At the r2SCAN+rVV10 level, C$_{12}$H$_{11}$AgF$_{3}$N$_{3}$O$_{3}$S$_{2}$ in P-1, no. 2 shows a calculated direct band gap of 2.98 eV. At the HSE06 hybrid DFT level, ZnGaPS in Pmm2, no. 25 shows a calculated direct band gap of 1.85 eV and a calculated energy gap including spin-orbit interaction of 1.73 eV. At the HSE06 hybrid DFT level, LiCa$_{2}$ScSe$_{4}$ in P2/m, no. 10 shows a calculated direct band gap of 1.81 eV, a calculated energy gap including spin-orbit interaction of 1.67 eV and a calculated lowest direct bandgap including spin-orbit interaction of 1.67 eV. According to HSE06 hybrid DFT, BeGeAsP in Cc, no. 9 has a calculated direct band gap of 1.73 eV and a calculated energy gap including spin-orbit interaction of 1.33 eV. At the r2SCAN meta-GGA level, Rb$_{2}$TcF$_{6}$ in P-3m1, no. 164 shows a calculated direct band gap of 2.88 eV. At the HSE06 hybrid DFT level, NaSbTeS in R3m, no. 160 shows a calculated direct band gap of 1.96 eV, a calculated energy gap including spin-orbit interaction of 1.36 eV and a calculated lowest direct bandgap including spin-orbit interaction of 1.73 eV. At the MS2 level, α-As2Te3 in C2/m shows a calculated direct band gap of 0.55 eV. Experimentally, it has a band gap of 1.0 eV (monoclinic, 0 K). According to HSE06 hybrid DFT, La$_{2}$PN in R-3m, no. 166 has a calculated direct band gap of 0.39 eV, a calculated energy gap including spin-orbit interaction of 0.06 eV, a mass per unit volume of 5.91 g/cc and a ΔE vs. competing phases of 135 meV per atom. According to HSE06 hybrid DFT, YBiO$_{4}$ in P2/c, no. 13 has a calculated direct band gap of 2.22 eV, a calculated energy gap including spin-orbit interaction of 2.20 eV and a calculated lowest direct bandgap including spin-orbit interaction of 2.26 eV. At the evGW0 level, Li2In2SiS6 in Cc (on the r2SCAN structure) shows a calculated direct band gap of 4.09 eV. Experimentally, it has a band gap of 3.61 eV. According to HSE06 hybrid DFT, Y$_{3}$BiO$_{7}$ in P-1, no. 2 has a calculated direct band gap of 3.16 eV. At the HSE06 hybrid DFT level, CuHgSBr in P21/m shows a calculated direct band gap of 2.13 eV, a mass per unit volume of 5.92 g/cc and a ΔE vs. competing phases of 28 meV per atom. When CuHgSBr (orthorhombic) is measured, the density is 6.62 g/cm³ (203 K, calculated from X-ray cell).